First-principles data

BiPt2Pd4 in #12
functional: r2SCAN
cell volume: 227.4 Å³
number of formula units Z: 2

AlCu3Pt4 in #139
functional: vdW-DF2
conventional cell volume (Z = 2): 245.2 Å³